Computed values

r2SCAN+U run on Ag2BiNi2V3O12 [#142] finished: conventional cell volume = 1942 Å³, number of formula units Z = 8, volume per atom = 12.14 Å³
AM05 run on Sc3Ag2Zn [P4/mmm] finished: unit cell volume (6 atoms) = 113.9 Å³
PBEsol run on HgB2CSi [#31] finished: cell volume V (10 atoms) = 134.9 Å³
PBEsol run on Rh4P4Se3S [#146] finished: cell volume (hexagonal axes) = 567.4 Å³, number of formula units Z = 3
r²SCAN run on LaThN2 (lanthanum thorium nitride) [#166] finished: unit cell volume (hexagonal axes) = 215.0 Å³, number of atoms in the cell = 12
PBEsol run on ScNbB2 (scandium niobium boride) [#38] finished: unit cell volume (Z = 2) = 95.60 Å³, volume per atom = 11.95 Å³
PBEsol run on Y2ScNb [Pmm2] finished: unit cell volume (Z = 1) = 99.05 Å³
MACE-MPA-0 (machine-learned potential) run on intermetallic SrMgHfPt2 [#119] finished: volume of the conventional unit cell (Z = 2) = 230.5 Å³
r²SCAN run on ScHfSb (scandium hafnium antimonide) [#139] finished: unit cell volume (Z = 4) = 272.8 Å³
PBEsol run on Ag2SiSe3 [#36] finished: cell volume (Z = 4) = 573.9 Å³
MACE-MPA-0 (machine-learned potential) run on LaAuO2 (lanthanum gold oxide) [#194] finished: unit cell volume = 156.7 Å³, number of formula units Z = 2
r²SCAN run on intermetallic Y3PtZn2 [#164] finished: unit-cell volume = 131.7 Å³, number of formula units Z = 1
r²SCAN run on InSc2AlO6 (indium scandium aluminum oxide) [#8] finished: cell volume V = 231.8 Å³, number of formula units Z = 2
r2SCAN+U run on NaLi3Fe4Mo4O20 [Cm] finished: conventional cell volume (64 atoms) = 849.9 Å³
TM run on CdCo2O3 [P3m1] (remark: not the ground state) finished: unit cell volume = 78.48 Å³, number of atoms in the cell = 6
PET-OMAD-S (machine-learned potential) run on delafossite PtCoO2 finished: cell volume (hexagonal axes) = 120.8 Å³, number of atoms in the cell = 12, volume per atom = 10.07 Å³
r2SCAN+U run on K3Cu2NiF9 [C2] finished: volume of the conventional unit cell (Z = 2) = 393.0 Å³, volume per atom = 13.10 Å³
r²SCAN run on Mg2Cd2CaZnO6 [#8] finished: cell volume (24 atoms) = 337.8 Å³
r2SCAN+rVV10 run on Li3PO2S2 [P21/c] finished: unit cell volume (32 atoms) = 437.4 Å³
PBEsol run on 3C-Ag finished: volume of the conventional unit cell = 66.60 Å³, number of atoms in the cell = 4
optB86b-vdW run on TcO2 (technetium oxide) [#141] finished: conventional cell volume = 148.5 Å³, number of atoms in the cell = 12, volume per atom = 12.38 Å³
r²SCAN run on CaLaTh2N4 (calcium lanthanum thorium nitride) [#10] finished: unit cell volume (8 atoms) = 139.2 Å³
r²SCAN run on Y8C3OS4 [#166] finished: unit cell volume (hexagonal axes, 48 atoms) = 889.4 Å³
r²SCAN run on KCu3Se3 [Pm-3n] finished: unit cell volume (Z = 2) = 309.7 Å³
PET-MAD-S 1.6+D3(BJ) (machine-learned potential) run on Po2Bi2Se [#12] finished: cell volume V (10 atoms) = 334.3 Å³
HSE06 run on Rb2S (rubidium sulfide) [#136] finished: unit cell volume (6 atoms) = 285.1 Å³, volume per atom = 47.51 Å³
PBEsol run on Cs2KRbMg2Cd2Sb4 [#42] finished: cell volume V (48 atoms) = 1633 Å³
PET-OMat-S (machine-learned potential) run on intermetallic CoPt3 [#166] finished: unit-cell volume (hexagonal axes) = 175.7 Å³, number of formula units Z = 3
r²SCAN run on W2VO6 (tungsten vanadium oxide) [#136] finished: cell volume (Z = 2) = 194.1 Å³
PBEsol run on Ba6AlGa3Ge2Si2 [#1] finished: volume of the conventional unit cell (14 atoms) = 422.5 Å³
PBE run on HfZr2TiO8 (hafnium zirconium titanium oxide) [#35] finished: cell volume V = 296.1 Å³, number of formula units Z = 2, volume per atom = 12.34 Å³
HISS run on NbV2C2 (niobium vanadium carbide) [#166] finished: volume of the conventional unit cell (hexagonal axes) = 161.1 Å³, number of formula units Z = 3